Computed values

Na2Ga2GeS6 (Fdd2, #43); r²SCAN; powder d 3.63 pm/V; largest d with pump and harmonic polarised alike 5.96 pm/V; Miller ratio 0.104 pm/V
TiCrRu6 (P4/mmm, #123); rMS-RPBEl; calculated band gap 0.0 eV